RhCu2Zn3 (Cmmm); DFT-r2SCAN; L* (CIELAB colour): 83; CIELAB a* (+ red, − green): 1; CIE 1976 b* coordinate: 10; CIELAB chroma C*: 10
LaMgPdCu (R3m); DFT-r2SCAN; L* (CIELAB colour): 78; CIELAB a* (+ red, − green): 5; CIE 1976 b* coordinate: 11; CIELAB chroma C*: 12
LaRu<sub>2</sub>Ga<sub>2</sub> (I4/mmm); DFT-r2SCAN; L* (CIELAB colour): 82; CIELAB a* (+ red, − green): 0.00; CIE 1976 b* coordinate: 2; CIELAB chroma C*: 2
Ti2Pd5Pt5 (C2/m); DFT-r2SCAN; L* (CIELAB colour): 85; CIELAB a* (+ red, − green): 0.00; CIE 1976 b* coordinate: -1; CIELAB chroma C*: 1
Ba<sub>2</sub>PtBiN (P4/mmm); r2SCAN+rVV10; L* (CIELAB colour): 73; CIELAB a* (+ red, − green): -2; CIE 1976 b* coordinate: 10; CIELAB chroma C*: 11
Hf<sub>6</sub>NiGe<sub>2</sub> (P-62m); DFT-r2SCAN; L* (CIELAB colour): 77; CIELAB a* (+ red, − green): 4; CIE 1976 b* coordinate: 1; CIELAB chroma C*: 4
ScNi2Ge (P63/mmc); DFT-r2SCAN; L* (CIELAB colour): 71; CIELAB a* (+ red, − green): 0.00; CIE 1976 b* coordinate: 2; CIELAB chroma C*: 2
Cu<sub>2</sub>SeS<sub>3</sub> (Pm); DFT-r2SCAN; L* (CIELAB colour): 47; CIELAB a* (+ red, − green): 16; CIE 1976 b* coordinate: -14; CIELAB chroma C*: 22
TaNbAu<sub>2</sub> (Cmm2); DFT-r2SCAN; L* (CIELAB colour): 80; CIELAB a* (+ red, − green): -1; CIE 1976 b* coordinate: 2; CIELAB chroma C*: 2
SnBiSb (P3m1); r2SCAN+rVV10; L* (CIELAB colour): 97; CIELAB a* (+ red, − green): 0.00; CIE 1976 b* coordinate: 0.00; CIELAB chroma C*: 0.00
Ca<sub>2</sub>Pd<sub>3</sub>Ge<sub>2</sub> (C2/m); DFT-r2SCAN; L* (CIELAB colour): 75; CIELAB a* (+ red, − green): 3; CIE 1976 b* coordinate: 6; CIELAB chroma C*: 7
Y<sub>5</sub>ON<sub>4</sub> (Immm); DFT-r2SCAN; L* (CIELAB colour): 36; CIELAB a* (+ red, − green): -6; CIE 1976 b* coordinate: -24; CIELAB chroma C*: 25